Calculated properties

monoclinic indium monoselenide / SevenNet-l3i5+D3(BJ) (machine-learned potential) / unit cell volume: 210.6 Å³ / number of formula units Z: 4
Al6Cu2Ru (#164) / GGA-PBE / unit cell volume: 149.0 Å³ / number of formula units Z: 1
AlAuPd2 (#139) / r²SCAN / unit cell volume: 121.7 Å³ / number of atoms in the cell: 8 / volume per atom: 15.21 Å³
Ag4BiCa4Sb3 (#6) / PBEsol0 / unit cell volume: 294.6 Å³ / number of formula units Z: 1
O9Pb3SnTi2 (#99) / GGA-PBEsol (remark: doubtful: it relaxed to a cell whose proportions differ from the given one's by over 8%) / unit cell volume (15 atoms): 194.8 Å³
Ag5NiSn2 (#6) / GGA-PBEsol / unit cell volume (16 atoms): 274.5 Å³ / volume per atom: 17.16 Å³
Li3TiV3O8 (C2/m) / r2SCAN+U / unit cell volume (30 atoms): 291.6 Å³
Ca2Hf3Ti3O14 (C2/c) / r²SCAN / unit cell volume: 1018 Å³ / number of formula units Z: 4
BaCu4P2 (#166) / r²SCAN / unit cell volume (hexagonal axes): 349.1 Å³ / number of formula units Z: 3 / volume per atom: 16.62 Å³
B2CCo4Y (#65) / r²SCAN / unit cell volume: 174.7 Å³ / number of formula units Z: 2 / volume per atom: 10.92 Å³
SOI2 (P21/m) / MACE-MPA-0+D3(BJ) (machine-learned potential) (remark: doubtful: it relaxed to a cell whose proportions differ from the given one's by over 8%) / unit cell volume (8 atoms): 257.4 Å³ / volume per atom: 32.17 Å³
Fe4Pt3Cu2 (C2/m) / GGA-PBEsol / unit cell volume: 229.8 Å³ / number of atoms in the cell: 18